First-principles data

At the OFR2 level, LiFeZrSnO6 [R3] (remark: not the ground state; doubtful: the cell isn't fully relaxed) shows a volume of the conventional unit cell (hexagonal axes, 30 atoms) of 337.0 Å³.
At the PET-OMAD-S (machine-learned potential) level, rhombohedral Ga7AlSb8 [R3m] shows a volume of the conventional unit cell (hexagonal axes) of 1372 Å³, a number of formula units Z of 3 and a volume per atom of 28.59 Å³.
According to PET-OMAD-S (machine-learned potential), monoclinic In4NAs3 [Cm] has a volume of the conventional unit cell (Z = 2) of 392.4 Å³ and a volume per atom of 24.52 Å³.
According to r2SCAN+rVV10, rhombohedral Ni2AuSn4 [R-3m] has a volume of the conventional unit cell (hexagonal axes) of 408.0 Å³ and a number of atoms in the cell of 21.
At the r2SCAN+rVV10 level, OsSe6 [P21] shows a volume of the conventional unit cell (Z = 4) of 689.1 Å³ and a volume per atom of 24.61 Å³.
According to HSE06 hybrid DFT, orthorhombic CaNiS2 [Cmcm] has a volume of the conventional unit cell of 322.9 Å³ and a number of formula units Z of 4.
According to DFT (PBE), Ga4Al6Sn [I4/mmm] has a volume of the conventional unit cell (Z = 2) of 407.0 Å³.
According to r2SCAN+U, monoclinic SrBeWO5 [C2/c] has a volume of the conventional unit cell of 385.9 Å³ and a number of atoms in the cell of 32.
According to GFN1-xTB (tight binding), monoclinic Al5P2SbAs2 [C2] has a volume of the conventional unit cell of 440.3 Å³ and a number of formula units Z of 2.
At the WC level, tetragonal ordered TaIn0.5Al0.5 [I-4m2] shows a volume of the conventional unit cell of 142.9 Å³, a number of atoms in the cell of 8 and a volume per atom of 17.87 Å³.
At the r2SCAN meta-GGA level, orthorhombic Y2OS2 [Pnma] shows a volume of the conventional unit cell (Z = 4) of 389.6 Å³.
According to r2SCAN+rVV10, monoclinic CuAuS4 [P21/m] has a volume of the conventional unit cell of 227.2 Å³, a number of atoms in the cell of 12 and a volume per atom of 18.93 Å³.
According to r2SCAN+rVV10, tetragonal La2CoZnB [P4/nmm] has a volume of the conventional unit cell of 200.5 Å³ and a number of atoms in the cell of 10.
At the r2SCAN meta-GGA level, monoclinic Pd5CuAu3In [C2/m] shows a volume of the conventional unit cell of 633.6 Å³ and a number of formula units Z of 4.
At the LAK level, tetragonal Ag2FCl [P4/mmm] shows a volume of the conventional unit cell of 76.92 Å³, a number of formula units Z of 1 and a volume per atom of 19.23 Å³.
At the r2SCAN meta-GGA level, rhombohedral PbSi6 [R-3m] shows a volume of the conventional unit cell (hexagonal axes) of 444.1 Å³ and a number of atoms in the cell of 21.
According to DFT (PBE), SrAl3Ga [I-4m2] has a volume of the conventional unit cell of 224.8 Å³ and a number of formula units Z of 2.
At the r2SCAN+D3(BJ) level, trigonal MgCdZn4O6 [P3m1] shows a volume of the conventional unit cell (12 atoms) of 148.2 Å³.
At the r2SCAN+U level, trigonal MgCoRuO6 [P-31c] shows a volume of the conventional unit cell (18 atoms) of 182.3 Å³.
According to SevenNet-0 (machine-learned potential), face-centered tetragonal In (remark: doubtful) has a volume of the conventional unit cell of 55.33 Å³, a number of atoms in the cell of 2 and a volume per atom of 27.66 Å³.
At the DFT (PBEsol) level, rhombohedral Zn3Ga2Se6 [R3] shows a volume of the conventional unit cell (hexagonal axes, Z = 3) of 770.7 Å³.
At the r2SCAN+U level, orthorhombic Ti11OsO24 [C222] shows a volume of the conventional unit cell of 831.6 Å³ and a number of formula units Z of 2.
According to r2SCAN+rVV10, orthorhombic LiSn2O3(OH)3 [Pnma] has a volume of the conventional unit cell of 448.8 Å³, a number of formula units Z of 4 and a volume per atom of 9.350 Å³.
At the CHGNet 0.3.0 (machine-learned potential) level, L12 Ni3Sn [Pm-3m] shows a volume of the conventional unit cell of 51.85 Å³ and a number of atoms in the cell of 4.
At the r2SCAN meta-GGA level, TaWSiC3 [Cm] shows a volume of the conventional unit cell of 148.5 Å³ and a number of atoms in the cell of 12.
According to DFT (PBEsol), tetragonal CsZnAs [P4/nmm] has a volume of the conventional unit cell (Z = 2) of 163.5 Å³.
At the r2SCAN+rVV10 level, rhombohedral HgP2 [R3m] shows a volume of the conventional unit cell (hexagonal axes) of 205.0 Å³ and a number of atoms in the cell of 9.
According to r2SCAN meta-GGA, Y3TaS7 [Cmcm] has a volume of the conventional unit cell of 1020 Å³ and a number of atoms in the cell of 44.
According to r2SCAN+U, trigonal NaNiGaF6 [P-31c] has a volume of the conventional unit cell of 222.3 Å³ and a number of atoms in the cell of 18.
According to r2SCAN+rVV10, rhombohedral KSmIn2Br6 [R3] has a volume of the conventional unit cell (hexagonal axes, Z = 3) of 1095 Å³.
At the r2SCAN meta-GGA level, triclinic Ag4SF [P-1] shows a volume of the conventional unit cell of 204.0 Å³ and a number of formula units Z of 2.
According to r2SCAN meta-GGA, monoclinic AgO has a volume of the conventional unit cell of 108.2 Å³ and a number of formula units Z of 4.